* dysprosium nickel arsenide DyNi4As2 (space group P4_2/mnm, No. 136): DFT (r2SCAN) cell volume (Z = 2) 193.2 Å³
* TiIr7 (space group Fm-3m): DFT (r2SCAN) cell volume (Z = 4) 455.7 Å³